DFT results

[DFT-r2SCAN] Sc-Pd-Al compound ScPdAl2 (Cmcm): absorption of a small sphere in water (400 to 700 nm) = 19 μm²/μm³, absorption of a small sphere in water (700 to 1350 nm) = 5.1 μm²/μm³
[DFT-r2SCAN] Ba-Mg-Ga-Al compound Ba2Mg4Ga3Al (P-4m2): absorption of a small sphere in water (400 to 700 nm) = 17 μm²/μm³, absorption of a small sphere in water (700 to 1350 nm) = 9.1 μm²/μm³
[DFT-r2SCAN] zirconium indium antimonide Zr10In3Sb3 (P-62m): absorption of a small sphere in water (400 to 700 nm) = 17 μm²/μm³, absorption of a small sphere in water (700 to 1350 nm) = 4.6 μm²/μm³
[DFT-r2SCAN] strontium platinum gold silicide Sr2Pt3AuSi4 (P-4m2): absorption of a small sphere in water (400 to 700 nm) = 29 μm²/μm³, absorption of a small sphere in water (700 to 1350 nm) = 5.0 μm²/μm³